Computed values

C2/m CuAl(001) on Fddd TiGe2(111) | r²SCAN+rVV10 | work of separation: 2.36 J m⁻² | shortest interfacial contact distance: 2.34 Å | work function difference (CuAl minus TiGe<sub>2</sub>): -0.03 eV
CaSn (space group Cmcm, #63) | LDA | electronic density of states near the Fermi level (within about 0.2 eV): 0.526 states/eV per atom | mean Fermi speed: 4.083 10⁵ m/s
PoSe<sub>2</sub> (space group P-3m1, #164) | HSE06+D3 | theoretical direct band gap: 0.60 eV | theoretical band-gap energy (incl. SOC): 0.15 eV | calculated density: 7.47 g/cm³ | decomposition energy (negative if stable): -64 meV atom⁻¹
Al2ZrO5 (space group P-1) | r2SCAN | bulk modulus B<sub>0</sub>: 172 GPa